| crystal | space group | system | functional | remark | result |
|---|---|---|---|---|---|
| KTl2In3F12 | R-3m | - | DFT-HSE06 | - | calculated E_gap 5.14 eV |
| fcc Al(111)/monoclinic SrGeO₃(111̄) Schottky contact, lattice match 2 | - | - | r2SCAN+rVV10 with HSE06 band edges | this method failed a lab check: a barrier's change between two metals on one substrate | n-type Schottky barrier height 0.369 eV; p-type Schottky barrier height 4.90 eV |
| ScLiO₂ | No. 141 | - | DFT-r2SCAN | - | heat capacity per unit mass at constant volume and 298 K 0.912 kJ/(kg K) |
| Au₄MgSr₂Ge₃ | No. 115 | - | DFT-r2SCAN | - | 450 nm reflectance 48 %; 550 nm reflectance 55 %; 633 nm reflectance 50 %; 650 nm reflectance 50 % |
| In₂Cu₂Se₃S | No. 5 | - | Boltzmann equation in r2SCAN+rVV10 | - | proportion of κL due to wave-like phonon tunnelling at 300 K (Boltzmann equation, r2SCAN) 1.59 %; ratio of maximum to minimum directional lattice thermal conductivity at 300 K from the Boltzmann transport equation with the r2SCAN functional 1.08; lowest principal lattice thermal conductivity at 300 K from the phonon Boltzmann equation with r2SCAN force constants 6.78 W m⁻¹ K⁻¹; mode-averaged phonon linewidth normalized by frequency at 300 K in r2SCAN with van der Waals corrections 3.3 %; average κL at 300 K (BTE, r2SCAN) 7.01 W m⁻¹ K⁻¹ |
| Sr2ScGaS5 | Cmc21 | - | DFT-r2SCAN | - | electron effective mass mn* (density of states) 0.83 m_0; conduction-band effective DOS at 300 K 1.9e+19 cm^-3; energy separation between the two lowest conduction bands 0.08 eV; effective mass (holes) 1.7 m_0; DOS effective mass m*_DOS (holes) 2.1 m_0; valence-band effective DOS at 300 K 7.5e+19 cm^-3 |
| ZrScAs₂ | No. 141 | - | DFT-r2SCAN | - | Sc 3d PDOS at EF (states/eV/Sc atom) 0.39; Zr 4d PDOS at EF (states/eV/Zr atom) 0.90; As 4s PDOS at EF (states/eV/As atom) 0.005; As 4p PDOS at EF (states/eV/As atom) 0.11 |
| C6H8N2O4 | P21/c | - | r2SCAN+rVV10 | - | distance between the nearest carbon and hydrogen atoms 1.08 Å; distance between the nearest oxygen and nitrogen atoms 1.23 Å; smallest carbon–carbon separation d_min 1.35 Å |
| Ge₂SeS | No. 11 | - | r2SCAN+D4 with independent particles and HSE06's gap, at long wavelengths | - | static birefringence Δn (IPA) 0.064; long-wavelength refractive index (IPA) 3.33 |
| AuMgGe | No. 216 | - | DFT-r2SCAN | - | optical absorption per unit volume of a small spherical particle in water between 400 and 700 nm 23 μm²/μm³; optical absorption per unit volume of a small spherical particle in water between 700 and 1350 nm 6.1 μm²/μm³ |
| RuNd₃O₇ | No. 38 | (100) surface, Nd₂O₃-terminated, with 2 O beneath and, on the other side, terminated by 2 O, with NdRu beneath | DFT-r2SCAN | - | surface energy γ̄ (mean of top and bottom surfaces) 1.27 J m-2; occupied surface-state energy relative to the VBM 0.74 eV; average of the principal surface stresses (mean of both faces, tension positive) 0.3 N/m |
| AuSrF₆ | No. 2 | - | DFT-r2SCAN | - | vibrational free energy at 50 K 47 meV/atom; vibrational free energy at 100 K 43 meV/atom; vibrational free energy at 200 K 28 meV/atom; vibrational free energy at 298 K 4 meV/atom; vibrational free energy at 600 K -110 meV/atom; vibrational free energy at 1000 K -319 meV/atom |